Calculated properties

Ga3PdSr (Cmcm)
functional: Meep, on r²SCAN
wire-grid extinction ratio (ER) at λ = 193 nm: 12.1 dB
TM transmittance of the wire-grid polarizer at 193 nm: 25 %